r²SCAN gives Ti2ScN2 (space group R-3m) a formation energy per atom of -1.70 eV atom⁻¹.

GGA-PBEsol predicts that Y5Ge6 (space group Cmmm) has a formation energy per atom of -0.87 eV atom⁻¹.

GGA-PBEsol predicts that Ca2CdO3 (space group P-3m1) has a formation energy per atom of -2.40 eV atom⁻¹.

r²SCAN gives Al3W2V4 (space group P-1) a formation energy per atom of -0.17 eV atom⁻¹.

GGA-PBEsol predicts that CeSi (space group Pnma) has a formation energy per atom of -0.63 eV atom⁻¹.

SevenNet-0 (machine-learned potential) predicts that TiNiGeSi (space group Pm) has a formation energy per atom of -0.48 eV atom⁻¹.

r²SCAN gives SrNiPtSn2 (space group P4/nmm) a formation energy per atom of -0.65 eV atom⁻¹.

r²SCAN gives Ag3La2Sr (space group P4/mmm) a formation energy per atom of -0.26 eV atom⁻¹.

GGA-PBEsol predicts that Al5Ga2As2Sb5 (space group R3m) has a formation energy per atom of -0.17 eV atom⁻¹.

r2SCAN+U predicts that CrYbO3 (space group Pnma) has a formation energy per atom of -3.00 eV atom⁻¹.

r2SCAN+D3(BJ)-ATM gives VMg4O5 (space group I4/m) (remark: not the ground state) a formation energy per atom of -2.85 eV atom⁻¹.

r2SCAN+U predicts that Cu2CeTlF8 (space group I422) has a formation energy per atom of -2.72 eV atom⁻¹.